Simulation summary

rhombohedral ScHfSb2 in No. 166 was studied in DFT (r2SCAN), where its R at λ = 450 nm equals 41 %, its R at λ = 550 nm equals 41 %, its R at λ = 633 nm equals 41 % and its R at λ = 650 nm equals 41 %.
Within DFT (r2SCAN), Sc3Pu(BO3)4 in C2 is found to have an energy above the ground-state hull of 6 meV atom⁻¹, an atomisation energy per atom of 6.94 eV atom⁻¹, a ρ of 4.64 g/cm³ and a SOC-corrected formation energy of -3.229 eV atom⁻¹.
Within DFT (r2SCAN), the (110) orthorhombic SrPdPb surface in No. 62 is found to have a workfunction of 3.23 eV.
Within DFT (r2SCAN), tetragonal HfZnGa2 in No. 123 is found to have a bulk elastic modulus of 116 GPa.
Within r2SCAN+rVV10, monoclinic Bi3AsS6 in No. 11 is found to have an energy above the ground-state hull of 71 meV atom⁻¹, an atomisation energy per atom of 3.23 eV atom⁻¹, a ρ of 5.78 g/cm³ and a SOC-corrected formation energy of -0.218 eV atom⁻¹.
Within CCSD(T) embedded in RPA+, In vacancy hopping in bixbyite indium oxide (q=-3) (remark: not checked against measurements) is found to have a hopping barrier ΔEm for the second-shortest site-to-site jump (3.37 Å) of 2.17 eV.
Cu2CdSnSeS3 in Cm was studied in DFT (r2SCAN), where its formation energy equals -0.51 eV atom⁻¹.
orthorhombic Ta3I7 (001) with a hexagonal TaS2 (0001) overlayer was studied in r2SCAN+rVV10, where its shortest nearest-neighbour distance across the interface equals 3.38 angstrom and its interfacial dipole equals 0.717 eV.